At the Boltzmann equation in PET-MAD, on a structure that the potential relaxed and DFT didn't, with Hf's mass set to 27 level, hafnium aluminum carbide (HfAl$_{4}$C$_{4}$) (P$\bar{3}$m1, no. 164) (temperature: 300, mass of: Hf, mass: 27.0) shows a mean frequency-normalised phonon broadening at 300 K from Boltzmann transport using an ML force field with one element's atomic mass artificially changed of 0.73 %, a relative coherence contribution to the lattice thermal conductivity at 300 K (BTE, machine-learned potential, mass of one element modified) of 0.82 %, a proportion of heat-carrying phonon scattering due to 4-phonon interactions at 300 K (Peierls-Boltzmann equation, machine-learning force field, one element assigned a different mass) of 2.6 % and a κ-weighted median phonon MFP at 300 K with mass substitution on one element (Boltzmann transport, ML force field) of 77.5 nm.